Simulation summary

crystal & symmetry & system & method & volume [Å3/atom] \\
\hline
RbCrCl$_3$ & Pm$\bar{3}$m & - & r2SCAN meta-GGA & 24.6 \\
LiRh$_2$B$_2$ & Fddd & - & r2SCAN meta-GGA & 13.4 \\
wolframite-type scandium tantalate & - & - & r2SCAN meta-GGA & 11.6 \\
ScTc & Pm$\bar{3}$m & NSP calculation & r2SCAN meta-GGA & 16.9 \\